Calculated properties

Q: What does PBEsol give for hcp hafnium?
A: The a is 3.156 Å, the unit cell dimension c is 4.993 Å, the mass density is 13.76 g/cc and the ⟨d_NN⟩ is 3.091 Å.
When Hf (P63/mmc) is measured, a = 3.195, c = 5.055 Å (hcp) and the density is 13.31 g/cm³ (hexagonal, 298 K).